compound	symmetry	theory	remark	result
GeSi8As7	P2/m, #10	r2SCAN	-	unit cell volume 779.8 Å³; number of formula units Z 2
Rh2Zn2B	Cmcm, #63	r2SCAN	-	unit cell volume 740.4 Å³; number of atoms in the cell 60
K3TaO4	Fmm2, #42	r2SCAN	-	unit cell volume (32 atoms) 597.1 Å³
Cu2ZnGeTe4	Ama2	r2SCAN	-	unit cell volume (Z = 4) 870.4 Å³
Zr3Sn	Pmmn, #59	PBEsol	-	unit cell volume 173.6 Å³; number of atoms in the cell 8
MoAg	Pmma, #51	rev-vdW-DF2	-	unit cell volume (Z = 2) 65.69 Å³; volume per atom 16.42 Å³
BaSrDyTaO6	F-43m, #216	PBE	-	unit cell volume (Z = 4) 611.8 Å³; volume per atom 15.29 Å³
ordered Ca3Mg0.5Cd1.5Ga	I4mm, #107	r2SCAN	-	unit cell volume (24 atoms) 648.6 Å³
ferric niobate	Pnc2, #30	r2SCAN	not the ground state	unit cell volume (12 atoms) 131.3 Å³
Ti2MoB6	P6/mmm, #191	MACE-MPA-0 (machine-learned potential)	-	unit cell volume (Z = 1) 77.61 Å³; volume per atom 8.624 Å³
CuInNF	P3m1, #156	MS2	-	unit cell volume (Z = 1) 60.76 Å³
Zn2(SeO3)Cl2	Pccn	r2SCAN+D4	-	unit cell volume (64 atoms) 1168 Å³